DFT results

Task: estimate the HSE06 result for a randomly mixed alloy of Pt(Se0.6285S0.3715)2 (space group No. 164).
Answer: band gap from the valence band maximum to the conduction band edge near k = (0.28, 0.33, 0.05) 0.71 eV and band gap from the valence band maximum to the conduction band edge near k = (0.11, 0.17, 0.45) 0.79 eV